DFT results

compound, space group, theory, remark, result
Zr2Sb2S7, "P-3m1, no. 164", r²SCAN+rVV10, -, unit-cell volume 260.0 Å³; number of formula units Z 1
KNaRbIrH6, "F-43m, no. 216", r²SCAN+SOC, -, unit-cell volume (Z = 4) 581.6 Å³; volume per atom 14.54 Å³
Sr2PBr, I41/amd, DFT-PBEsol, -, unit-cell volume 484.4 Å³; number of formula units Z 4
Bi4S4Br2ICl, "Fmm2, no. 42", rVV10, doubtful: it relaxed to a cell whose proportions differ from the given one's by over 8%, unit-cell volume (48 atoms) 1531 Å³; volume per atom 31.89 Å³
Ni2BeSi, Fm-3m, DFT-r2SCAN, -, unit-cell volume (16 atoms) 156.6 Å³
Cs2Ni3Ge5, R-3m, r²SCAN+rVV10, -, "unit-cell volume (hexagonal axes, 30 atoms) 677.4 Å³"
CsCo3S4, "Ima2, no. 46", DFT-r2SCAN, -, unit-cell volume (Z = 4) 839.4 Å³
NaGa3P2S2, "P-4m2, no. 115", DFT-r2SCAN, -, unit-cell volume 174.8 Å³; number of formula units Z 1; volume per atom 21.85 Å³
anti-ThCr2Si2-type Ce2BiO2, -, r²SCAN+rVV10, -, unit-cell volume (Z = 2) 214.7 Å³
VTe, "Cmcm, no. 63", WC, doubtful: it relaxed to a cell whose proportions differ from the given one's by over 8%, unit-cell volume (8 atoms) 172.4 Å³
Hf3Ga2Sb, "Pbcm, no. 57", DFT-r2SCAN, -, unit-cell volume 457.2 Å³; number of atoms in the cell 24; volume per atom 19.05 Å³
KIn(CO3)(OH)2, "Cmcm, no. 63", r²SCAN+rVV10, -, unit-cell volume 490.4 Å³; number of formula units Z 4
BiInO3, "C2/m, no. 12", vdW-DF-cx, -, unit-cell volume 301.0 Å³; number of atoms in the cell 20
β-Ge3N4, P63/m, DFT-r2SCAN, -, unit-cell volume 173.1 Å³; number of formula units Z 2; volume per atom 12.36 Å³
cubic CaRuO3, Pm-3m, DFT-PBEsol, not the ground state, unit-cell volume (Z = 1) 57.97 Å³; volume per atom 11.59 Å³
Cs6H4IBr, "C2/m, no. 12", optB88-vdW, -, unit-cell volume 909.5 Å³; number of formula units Z 2